compound & symmetry & functional & result \\
\hline
Y$_6$Pd$_2$LiZn$_3$ & I4mm & DFT-PBEsol & volume of the conventional unit cell 520.9 Å³; number of atoms in the cell 24 \\
Sn$_5$S$_6$ & C2/m & HSE06+D3 & volume of the conventional unit cell 514.1 Å³; number of formula units Z 2 \\